Task: estimate the DFT (r2SCAN) result for monoclinic RbBa2P5O15 (Pc, No. 7).
Answer: shear modulus μ 21.0 GPa, Young's modulus E 54.1 GPa, Poisson's ratio σ 0.29, D_calc 3.60 g/cm^3, bulk modulus B 41.9 GPa and universal anisotropy index (5G_V/GR + KV/KR − 6) 0.30

Q: What does DFT (r2SCAN) give for orthorhombic Ba2Pd3P3 (Immm, No. 71)?
A: The shear modulus μ is 40.2 GPa, the Young's modulus E is 105 GPa, the Poisson's ratio σ is 0.30, the D_calc is 6.86 g/cm^3, the bulk modulus B is 87.5 GPa and the universal anisotropy index (5G_V/GR + KV/KR − 6) is 0.09.

Q: What does r2SCAN+rVV10 give for trigonal SrCa2As2 (P-3m1, No. 164)?
A: The shear modulus μ is 23.6 GPa, the Young's modulus E is 59.6 GPa, the Poisson's ratio σ is 0.26, the D_calc is 3.49 g/cm^3, the bulk modulus B is 40.0 GPa and the universal anisotropy index (5G_V/GR + KV/KR − 6) is 0.78.

Task: estimate the r2SCAN+rVV10 result for monoclinic MgAs2 (C2/m, No. 12).
Answer: shear modulus μ 11 GPa and Young's modulus E 30 GPa

Q: What does DFT (r2SCAN) give for rhombohedral Zr2Co3Pt (R-3m, No. 166)?
A: The shear modulus μ is 77.5 GPa, the Young's modulus E is 202 GPa, the Poisson's ratio σ is 0.30, the D_calc is 10.2 g/cm^3, the bulk modulus B is 166 GPa and the universal anisotropy index (5G_V/GR + KV/KR − 6) is 0.30.

Task: estimate the DFT (r2SCAN) result for tetragonal LaMgGa2Al (I-4m2, No. 119).
Answer: shear modulus μ 44.3 GPa, Young's modulus E 109 GPa, Poisson's ratio σ 0.24, D_calc 5.12 g/cm^3, bulk modulus B 68.8 GPa and universal anisotropy index (5G_V/GR + KV/KR − 6) 0.14

Q: What does DFT (r2SCAN) give for orthorhombic ScZrGa (Fmmm, No. 69)?
A: The shear modulus μ is 40.4 GPa, the Young's modulus E is 105 GPa, the Poisson's ratio σ is 0.30, the D_calc is 5.50 g/cm^3, the bulk modulus B is 89.1 GPa and the universal anisotropy index (5G_V/GR + KV/KR − 6) is 2.0.

Q: What does DFT (r2SCAN) give for orthorhombic Sr5Ga2N4 (Cmce, No. 64)?
A: The shear modulus μ is 35.1 GPa, the Young's modulus E is 87.3 GPa, the Poisson's ratio σ is 0.24, the D_calc is 4.54 g/cm^3, the bulk modulus B is 56.6 GPa and the universal anisotropy index (5G_V/GR + KV/KR − 6) is 0.11.

Q: What does DFT (r2SCAN) give for CaIrO3 (P21/c)?
A: The shear modulus μ is 69 GPa and the Young's modulus E is 182 GPa.

Task: estimate the r2SCAN+rVV10 result for rhombohedral Co(ClO4)2 (cobaltous perchlorate) (R-3, No. 148).
Answer: shear modulus μ 21.5 GPa, Young's modulus E 50.1 GPa, Poisson's ratio σ 0.16, D_calc 3.11 g/cm^3, bulk modulus B 23.3 GPa and universal anisotropy index (5G_V/GR + KV/KR − 6) 0.49
Experimentally, Co(ClO4)2 (R-3m) has a density of 2.95 g/cm³.

Q: What does DFT (r2SCAN) give for Ir2TiIn (I4/mmm)?
A: The shear modulus μ is 103 GPa, the Young's modulus E is 268 GPa, the Poisson's ratio σ is 0.30, the D_calc is 14.5 g/cm^3, the bulk modulus B is 229 GPa and the universal anisotropy index (5G_V/GR + KV/KR − 6) is 0.35.

Task: estimate the DFT (r2SCAN) result for tetragonal Sc5PtGa4 (P4/mmm, No. 123).
Answer: shear modulus μ 41.7 GPa, Young's modulus E 109 GPa, Poisson's ratio σ 0.31, D_calc 6.29 g/cm^3, bulk modulus B 93.6 GPa and universal anisotropy index (5G_V/GR + KV/KR − 6) 2.3